Task: estimate the r²SCAN+rVV10 result for Zr5As2Te4 (space group R-3m).
Answer: energy above the convex hull 12 meV/atom, cohesive energy per atom 5.35 eV per atom, DOS at EF 0.28 per eV per atom, bare electronic specific heat coefficient γ 7.4 mJ/(mol K²), density ρ 6.91 g/cm³ and energy of formation including the spin-orbit interaction -1.164 eV per atom

Task: estimate the PBEsol+DMFT result for V₂CuS₄ (space group #44) (at p = 20 GPa).
Answer: electronic specific-heat coefficient γ 13.944 mJ/(mol K²)